{"compound": "Cd5SeS4", "space_group": "R3m, rhombohedral", "method": "HSE06+D3", "total magnetic moment per formula unit [μB]": 0.00}